According to GGA-PBE, Pd9In [P4/mmm] has a unit cell volume (20 atoms) of 315.2 Å³. According to SevenNet-0 (machine-learned potential), Cs2LiYF6 [Fm-3m] has a volume of the unit cell (40 atoms) of 717.7 Å³ and a volume per atom of 17.94 Å³. According to r²SCAN, TlBa2YO5 [Cmc2_1] has a cell volume V of 610.2 Å³ and a number of atoms in the cell of 36. At the HSE06+D3 level, jacutingaite HgPt2Se3 shows a conventional cell volume (Z = 2) of 241.1 Å³. According to r2SCAN+rVV10, K2RuCl6 [C2/m] has a unit cell volume of 897.5 Å³ and a number of atoms in the cell of 36. At the r²SCAN level, PaZn3 [P6_3/mmc] shows a conventional cell volume (Z = 2) of 146.7 Å³. At the LDA level, AlBP2 [R3m] shows a cell volume (hexagonal axes, 12 atoms) of 185.9 Å³ and a volume per atom of 15.49 Å³. At the r²SCAN level, ThS2 [P4/nmm] shows a cell volume of 138.5 Å³ and a number of atoms in the cell of 6. According to GGA-PBEsol, HfTaNbWSi2 [Ama2] has a conventional cell volume of 382.9 Å³ and a number of atoms in the cell of 24. At the GGA-PBEsol level, ordered MgTe0.375S0.125Se0.5 [R-3m] shows a unit cell volume (hexagonal axes) of 1054 Å³, a number of atoms in the cell of 48 and a volume per atom of 21.95 Å³. At the GGA-PBE level, AlGaO3 [R3c] shows a conventional cell volume (hexagonal axes) of 282.0 Å³ and a number of atoms in the cell of 30. According to EAM (force field), Cu3Ni [P63/mmc] has a volume of the conventional unit cell (8 atoms) of 94.33 Å³.